Computed values

Within r2SCAN+rVV10, CaPtN (P4/mmm) is found to have an atomic volume of 16.3 Å³/atom.

LaOCl (P4/nmm, #129) (pressure: 1.5 GPa) was studied in DFT (PBEsol), where its lowest zone-centre optic mode frequency (negative when imaginary) equals 121.9 cm^-1, its average lattice thermal conductivity at 300 K equals 6.348 W m⁻¹ K⁻¹, its κ_L perpendicular to c at 300 K equals 8.130 W m⁻¹ K⁻¹, its lattice thermal conductivity in the c direction at 300 K equals 2.782 W m⁻¹ K⁻¹ and its average lattice thermal conductivity of the isotopically pure crystal at 300 K equals 6.423 W m⁻¹ K⁻¹.